{"formula": "CsLiReCl6", "sg": "P312", "xc": "r2SCAN+rVV10", "E_f [eV per atom]": -1.53}
{"formula": "trigonal CsInThBr6", "sg": "P-31c", "xc": "r2SCAN+rVV10", "E_f [eV per atom]": -1.69}
{"formula": "Gd2S3-type scandia", "sg": "Pnma", "xc": "r2SCAN", "E_f [eV per atom]": -3.72, "experiment": "Sc2O3 (Ia-3): formation enthalpy = -1910.6 kJ/mol, or -3.9604 eV/atom"}
{"formula": "Ti3MoIr2", "sg": "P4/mmm", "xc": "r2SCAN", "E_f [eV per atom]": -0.73}
{"formula": "trigonal Ge3Si2C", "sg": "P3m1", "xc": "PET-MAD-S 1.6 (machine-learned potential)", "E_f [eV per atom]": 0.39}
{"formula": "GaOF", "sg": "P41212", "xc": "r2SCAN", "E_f [eV per atom]": -2.44}
{"formula": "rhombohedral Y2Rh3Zn", "sg": "R-3m", "xc": "PET-MAD-S 1.6 (machine-learned potential)", "E_f [eV per atom]": -0.81}
{"formula": "rhombohedral Mg2NiWO6", "sg": "R3", "xc": "r2SCAN+U", "E_f [eV per atom]": -2.37}